Au$_{4}$Ti (space group I4/m) | r2SCAN | magnetic moment 0.00 μB/formula unit
Ho2PdSn6 (space group Cmmm) | r2SCAN (remark: 4f moments left out) | magnetic moment 0.00 μB/formula unit
Co$_{3}$Ti (space group I4/mmm) | PBE | magnetic moment 3.05 μB/formula unit
AuBeCsS$_{2}$ (space group Cmme) | HSEsol | magnetic moment 0.00 μB/formula unit
CrFeLi$_{2}$F$_{7}$ (space group Imm2) | r2SCAN (remark: another spin order may be lower) | magnetic moment 1.00 μB/formula unit
FeCo6Ga3 (space group P21/m) | PBEsol | magnetic moment 9.23 μB/formula unit
CoNi (space group R-3m) | PBEsol | magnetic moment 2.22 μB/formula unit
N-niobia | HSE06 | magnetic moment 0.00 μB/formula unit
PbHfF8 (space group C2/m) | r²SCAN+rVV10 | magnetic moment 0.00 μB/formula unit
Ga$_{2}$Nb (space group I4$_{1}$/amd) | r2SCAN | magnetic moment 0.00 μB/formula unit
AlLa$_{3}$O$_{6}$ (space group Cmc2$_{1}$) | HSE06 | magnetic moment 0.00 μB/formula unit
NiCoFe$_{2}$ (space group P4/mmm) | PBEsol | magnetic moment 7.71 μB/formula unit
C10H18Cl2CoN6 (space group P-1) | r²SCAN+rVV10 | magnetic moment 0.00 μB/formula unit
VInF$_{4}$ (space group C2/c) | r²SCAN+U | magnetic moment 0.00 μB/formula unit
Mn2CoMg (space group F-43m) | PBEsol+SOC (remark: not the ground state) | magnetic moment 7.60 μB/formula unit
MgAg4Cd3 (space group Im-3m) | r2SCAN | magnetic moment 0.00 μB/formula unit